Cs₂Hg₃Sn₂S₈ (cesium mercury tin sulfide) [No. 2]; HSE06 hybrid DFT; conventional cell volume: 481.0 Å³; number of formula units Z: 1
NaAmSe₂ (sodium americium selenide) [No. 166]; r2SCAN+rVV10; conventional cell volume (hexagonal axes, 12 atoms): 314.3 Å³
ordered Na₀.₅Li₀.₅ScF₄ [No. 10]; DFT (PBE); conventional cell volume: 145.5 Å³; number of atoms in the cell: 12
Ca₂Rh₃Si (calcium rhodium silicide) [No. 166]; r2SCAN meta-GGA; conventional cell volume (hexagonal axes, Z = 3): 307.4 Å³
Cs3RbCd2Br8 [P-3m1]; r2SCAN+rVV10; conventional cell volume (14 atoms): 582.1 Å³
CoCrZrO₅ (cobalt chromium zirconium oxide) [No. 9]; r2SCAN+U; conventional cell volume: 351.0 Å³; number of atoms in the cell: 32
intermetallic TaVAl₂ [No. 139]; r2SCAN meta-GGA; conventional cell volume: 122.7 Å³; number of formula units Z: 2
Sn₃CGe₂ [No. 156]; PW91; conventional cell volume (Z = 1): 152.4 Å³; volume per atom: 25.40 Å³
Ni₃FeTe₄ (nickel iron telluride) [No. 215]; r2SCAN meta-GGA; conventional cell volume (Z = 1): 181.4 Å³
KLi₂Sb (potassium lithium antimonide) [No. 160]; r2SCAN meta-GGA; conventional cell volume (hexagonal axes): 365.5 Å³; number of atoms in the cell: 12
MgZnO2 [P-6m2]; DFT (PBEsol); conventional cell volume (4 atoms): 44.78 Å³; volume per atom: 11.19 Å³
Ga₂Ba₄NaB₈O₁₈Br₃ [No. 102]; r2SCAN meta-GGA; conventional cell volume: 1037 Å³; number of atoms in the cell: 72